First-principles data

Compound	Symmetry	Functional	Result
Ga3I2Br	Cmcm	r²SCAN+rVV10	occupied Br 4p band center relative to the valence band maximum -3.69 eV
HgYCsI6	C2	r²SCAN+rVV10	occupied I 5p band center relative to the valence band maximum -1.25 eV
Ga2TlKCl8	R-3	r²SCAN+rVV10	occupied Ga 4s band center relative to the valence band maximum -7.39 eV; Ga 4p electron count per atom (filled states) 1.5; Cl 3p electron count per atom (filled states) 5.4; occupied Cl 3p band center relative to the valence band maximum -1.15 eV
InAuGeSe3	Cmcm	r2SCAN	occupied Ge 4s band center relative to the valence band maximum -7.30 eV; Ge 4p electron count per atom (filled states) 2.0; Se 4p electron count per atom (filled states) 4.5; occupied Se 4p band center relative to the valence band maximum -2.90 eV
PaMnSe3	Cmcm	r2SCAN	occupied Se 4p band center relative to the valence band maximum -3.64 eV
SnPdSe4	C2/m	r²SCAN+rVV10	occupied Se 4p band center relative to the valence band maximum -3.13 eV
AgTl3Na3Cl8	C2/m	r²SCAN+rVV10	occupied Cl 3p band center relative to the valence band maximum -1.92 eV
ThAg2Rb2Te4	C2/m	r²SCAN+rVV10	occupied Th 5f band center relative to the valence band maximum -1.41 eV; Te 5s electron count per atom (filled states) 1.8; occupied Te 5s band center relative to the valence band maximum -10.73 eV; Te 5p electron count per atom (filled states) 4.8; occupied Te 5p band center relative to the valence band maximum -2.23 eV
Tl2AgSrCl5	Cmc21	r²SCAN+rVV10	occupied Cl 3p band center relative to the valence band maximum -2.22 eV
PbTe (lead monotelluride)	Cm	r²SCAN+rVV10	occupied Te 5p band center relative to the valence band maximum -1.91 eV
PaCuRbS3	Cmcm	r²SCAN+rVV10	occupied Pa 5f band center relative to the valence band maximum -1.29 eV; S 3p electron count per atom (filled states) 4.7; occupied S 3p band center relative to the valence band maximum -4.03 eV
K2Li2NpS4	C2/m	r2SCAN	occupied S 3p band center relative to the valence band maximum -1.99 eV